At the PBEsol level, orthorhombic ordered Ge$_{0.5}$Si$_{2.5}$C (space group #25) (+1.2% [100] uniaxial strain) shows a lowest zone-centre optic mode frequency (negative when imaginary) of 84.26 1/cm. At the r2SCAN+D3(BJ)-ATM level, Be2ZnCdSe4 (space group Pm) shows a lowest zone-centre optic mode frequency (negative when imaginary) of 49.94 1/cm, an average electronic part of the relative permittivity of 6.080 and a directionally averaged long-wavelength refractive index of 2.466. At the MACE-MPA-0 (machine-learned potential) level, SrFeRhP2 (space group I-4m2) shows a lowest zone-centre optic mode frequency (negative when imaginary) of 102.6 1/cm. At the PET-OMat-S (machine-learned potential) level, tetragonal AgAuHf (space group #107) shows a lowest zone-centre optic mode frequency (negative when imaginary) of 99.76 1/cm. According to r2SCAN, tetragonal Cd$_3$Se$_4$Sn (space group #121) (+2% [100] uniaxial strain, lateral dimensions fixed) has a lowest zone-centre optic mode frequency (negative when imaginary) of 37.41 1/cm. At the SOGGA11 level, tetragonal In$_2$Ti$_3$V (space group #123) (at 10 gigapascals) shows a lowest zone-centre optic mode frequency (negative when imaginary) of 94.09 1/cm. At the PBEsol level, tetragonal B$_3$InN$_2$Sb$_2$ (space group #115) shows a lowest zone-centre optic mode frequency (negative when imaginary) of -528.4 1/cm. According to r2SCAN, CrB-type CaSi (space group Cmcm) (-3% uniaxial strain along [100]) has a lowest zone-centre optic mode frequency (negative when imaginary) of 162.7 1/cm, a total EPC strength λ of 0.236 and an electron mean free path (EMFP) at 300 K of 10.70 nm. At the r2SCAN level, orthorhombic ordered Cd$_{0.5}$Mg$_{0.5}$S$_{0.75}$Se$_{0.25}$ (space group #25) (at 3 gigapascals) shows a lowest zone-centre optic mode frequency (negative when imaginary) of 42.88 1/cm, an average electronic part of the relative permittivity of 4.700 and a directionally averaged long-wavelength refractive index of 2.168. At the PET-OMAD-S (machine-learned potential) level, rhombohedral HfN$_2$Y (space group #166) shows a lowest zone-centre optic mode frequency (negative when imaginary) of 141.3 1/cm. At the SevenNet-0 (machine-learned potential) level, tetragonal Au$_5$Ir$_4$Ni (space group #123) shows a lowest zone-centre optic mode frequency (negative when imaginary) of 20.32 1/cm. According to r2SCAN+D3(BJ), AlSe (space group R-3m) has a lowest zone-centre optic mode frequency (negative when imaginary) of 66.40 1/cm.